formula & space group & functional & result \\
\hline
Fe2NiPt & P4/mmm & DFT-PBE & unit cell volume 50.88 Å³; number of atoms in the cell 4 \\
CaRhBi & #62 & DFT-PBEsol & unit cell volume 270.2 Å³; number of atoms in the cell 12; volume per atom 22.52 Å³ \\